r²SCAN, static, by perturbation theory gives triclinic NbWONI4 [P1, triclinic] a powder-averaged static d of 25.98 pm/V and a largest static d for like polarisations of 53.40 pm/V.